{"compound": "BiCaNaF6", "space_group": "P3", "method": "r2SCAN shifted to the HSE06 gap + SOC", "refractive index n (λ → ∞)": 1.67, "ion-clamped dielectric constant": 2.77, "index of refraction at 589 nm": 1.69, "Δn (long-wavelength limit)": 0.007, "birefringence at 589 nm": 0.006, "Abbe number": 41}
{"compound": "beta-Si3N4", "space_group": "P6_3/m", "system": "Fe on the Si site (Fe_Si)", "method": "r2SCAN with HSE06 band edges", "E_ZPL (hole capture, initial charge -2) [eV]": 4.03, "reorganization energy for hole capture by the q = -2 defect [eV]": 0.57, "⟨ħω⟩ (h⁺ capture, initial q = -2) [meV]": 112, "Huang–Rhys factor S (lower bound, hole capture, q = -2)": 5.0, "classical barrier height Eb for nonradiative h⁺ capture at q = -2 [eV]": 5.31, "vertical emission energy for radiative hole capture by the -2 state [eV]": 3.46}
{"compound": "Sn4Rh2Mg", "space_group": "R-3m", "method": "r2SCAN meta-GGA", "unscreened Drude ħω_p [eV]": 5.29, "lowest principal unscreened plasma frequency [eV]": 3.10, "ħω of the lowest plasmon [eV]": 14.52, "LSPR quality factor −ε′/ε″ (λ = 633 nm)": 0.38, "solar energy absorption of an opaque layer [%]": 38, "visible light transmission (VLT) through a 10 nm film [%]": 37}
{"compound": "amorphous P10Se80Te10", "method": "r2SCAN+rVV10", "remark": "a learned potential made the glass", "mean Z*_P [e]": 1.74, "mean Z*_Se [e]": -0.38, "mean Z*_Te [e]": 1.20}
{"compound": "Y4ScSe4", "space_group": "I4/m", "method": "r2SCAN meta-GGA", "volume [Å3/atom]": 24.8}
{"compound": "(100) CeTeCl surface", "space_group": "P4/nmm", "system": "6.6 Å film", "method": "DFT (PBEsol)", "spin polarization near EF [%]": 99.29, "maximum local spin moment [μ_B]": 0.994}
{"compound": "(110) MoWTaSi6 surface", "space_group": "I4mm", "system": "6.8 Å film", "method": "HSE06 hybrid DFT", "computed VBM–CBM gap [eV]": 0.00}
{"compound": "Al3GaSc2", "space_group": "R-3m", "method": "r2SCAN meta-GGA", "phonon-limited in-plane resistivity ρab at 300 K [μΩ cm]": 17.87, "phonon-induced electrical resistivity in the c direction at 300 K [μΩ cm]": 17.80, "λe-ph": 0.265, "electronic mean free path at T = 300 K [nm]": 8.684}
{"compound": "CaNi6As4", "space_group": "P-6m2", "method": "r2SCAN meta-GGA", "reflectivity for light of wavelength 450 nm [%]": 41, "reflectivity for light of wavelength 550 nm [%]": 45, "reflectivity for light of wavelength 633 nm [%]": 47, "reflectivity for light of wavelength 650 nm [%]": 48}
{"compound": "(110) In4La3Ge surface", "space_group": "I4/mcm", "system": "terminated by a half-occupied layer of In, with La beneath", "method": "r2SCAN meta-GGA", "work function φ [eV]": 3.33}
{"compound": "C6H16Cl6N4O4Re", "space_group": "P-1", "method": "r2SCAN+rVV10", "mean Bader charge on nitrogen atoms [e]": -1.34, "mean Bader charge on hydrogen atoms [e]": 0.50, "mean Bader charge on rhenium atoms [e]": 1.83, "mean Bader charge on carbon atoms [e]": 0.68, "mean Bader charge on oxygen atoms [e]": -1.24, "mean Bader charge on chlorine atoms [e]": -0.58}
{"compound": "Ia-3 In2O3 (100) on P3_221 SiO2 (10-11), lattice match 2", "method": "r2SCAN+rVV10", "minimum distance across the interface d_min [Å]": 1.56}
{"compound": "reedmergnerite (NaSi3BO8)", "system": "at 600 K", "method": "r2SCAN meta-GGA", "median free path ℓ of the phonons that carry heat [nm]": 6.8, "median vg (heat carriers) [km/s]": 3.2, "median relaxation time τ of the heat carriers [ps]": 2.0}
{"compound": "AlInO2", "space_group": "R-3m", "method": "r2SCAN + SOC", "remark": "The undoped crystal's own electrons and holes change the coefficient by 10 μV/K or more up to 10¹⁸ per cm³ at 300 K, up to 10¹⁹ at 600 K and up to 10¹⁹ at 900 K, and the second set's often at heavier doping and lower temperature too. Those values hang on the gap, and on giving electrons and holes the same relaxation time. r2SCAN usually makes a gap too narrow. HSE06 gives these bands a gap of 0.38 eV", "Seebeck tensor component Saa at 300 K without doping [μV/K]": 347, "Seebeck tensor component Saa at 600 K without doping [μV/K]": 168, "Seebeck tensor component Saa at 900 K without doping [μV/K]": 100, "intrinsic Seebeck coefficient along the c axis at 300 K [μV/K]": -577, "intrinsic Seebeck coefficient along the c axis at 600 K [μV/K]": -421, "intrinsic Seebeck coefficient along the c axis at 900 K [μV/K]": -366}
{"compound": "(110) CdAg2GeTeSe3 surface", "space_group": "Cm", "system": "terminated by a half-occupied layer of Se, with Ag and Se beneath, from the bulk band edges", "method": "r2SCAN+rVV10", "surface electron affinity (EA) [eV]": 5.57}
{"compound": "P63/mmc Zr(0001) on R-3m Bi2GeTe4(0001)", "method": "r2SCAN+rVV10", "minimum distance across the interface d_min [Å]": 2.79}